Cd2HO5P (space group P-1); r²SCAN; n(O 2p) per atom summed over filled states: 5.2; O 2p-band center vs. VBM (occupied states): -2.79 eV
ClHgIn (space group I4/mmm); r2SCAN+rVV10; n(Hg 5d) per atom summed over filled states: 10; barycentre of the filled part of the Hg 5d band referenced to the Fermi energy: -7.32 eV; n(In 5s) per atom summed over filled states: 1.8; barycentre of the filled part of the In 5s band referenced to the Fermi energy: -4.03 eV; n(In 5p) per atom summed over filled states: 1.1; n(Cl 3p) per atom summed over filled states: 5.4
KAm(NH2)4 (space group C2/c); r²SCAN; n(N 2p) per atom summed over filled states: 4.3; N 2p-band center vs. VBM (occupied states): -4.46 eV; n(H 1s) per atom summed over filled states: 0.4; H 1s-band center vs. VBM (occupied states): -7.29 eV
C2H4LiNaO5 (space group P-1); r2SCAN+rVV10; n(H 1s) per atom summed over filled states: 0.6; H 1s-band center vs. VBM (occupied states): -5.63 eV; n(C 2p) per atom summed over filled states: 2.0; C 2p-band center vs. VBM (occupied states): -5.54 eV; n(O 2p) per atom summed over filled states: 4.8; O 2p-band center vs. VBM (occupied states): -2.78 eV
Hf4In3V (space group P4/mmm); r²SCAN; n(In 5p) per atom summed over filled states: 2.3; barycentre of the filled part of the In 5p band referenced to the Fermi energy: -3.12 eV
apatite-type ClEu5O12P3; r²SCAN; n(Eu 5d) per atom summed over filled states: 0.8; Eu 5d-band center vs. VBM (occupied states): -7.30 eV; n(Eu 4f) per atom summed over filled states: 7.0; Eu 4f-band center vs. VBM (occupied states): -0.19 eV; n(P 3p) per atom summed over filled states: 1.1; P 3p-band center vs. VBM (occupied states): -9.40 eV
Mo3NNiPt (space group P2_13); r²SCAN; n(N 2p) per atom summed over filled states: 4.0; barycentre of the filled part of the N 2p band referenced to the Fermi energy: -6.36 eV
Al3CuSr (space group I4mm); r²SCAN; n(Cu 3d) per atom summed over filled states: 9.7; barycentre of the filled part of the Cu 3d band referenced to the Fermi energy: -3.39 eV; n(Al 3p) per atom summed over filled states: 2.4; barycentre of the filled part of the Al 3p band referenced to the Fermi energy: -2.68 eV
BiFO2Zn (space group P4mm); r²SCAN; n(O 2p) per atom summed over filled states: 5.1; O 2p-band center vs. VBM (occupied states): -3.31 eV; n(F 2p) per atom summed over filled states: 5.7; F 2p-band center vs. VBM (occupied states): -4.25 eV
Nb2TeSe8 (space group I422); r2SCAN+rVV10; n(Nb 4d) per atom summed over filled states: 4.1; n(Te 5s) per atom summed over filled states: 1.9; barycentre of the filled part of the Te 5s band referenced to the Fermi energy: -10.87 eV; n(Te 5p) per atom summed over filled states: 4.1; barycentre of the filled part of the Te 5p band referenced to the Fermi energy: -2.34 eV; n(Se 4p) per atom summed over filled states: 4.2
Hf2InTi (space group I4/mmm); r²SCAN; n(Hf 5d) per atom summed over filled states: 3.1; barycentre of the filled part of the Hf 5d band referenced to the Fermi energy: -1.53 eV; n(Ti 3d) per atom summed over filled states: 2.8; barycentre of the filled part of the Ti 3d band referenced to the Fermi energy: -1.21 eV; n(In 5s) per atom summed over filled states: 1.1; barycentre of the filled part of the In 5s band referenced to the Fermi energy: -6.39 eV
GeLaNi2 (space group Pmma); r²SCAN; n(La 5d) per atom summed over filled states: 2.2; barycentre of the filled part of the La 5d band referenced to the Fermi energy: -2.68 eV; n(La 4f) per atom summed over filled states: 0.2; barycentre of the filled part of the La 4f band referenced to the Fermi energy: -1.73 eV; n(Ni 3d) per atom summed over filled states: 8.8; barycentre of the filled part of the Ni 3d band referenced to the Fermi energy: -2.02 eV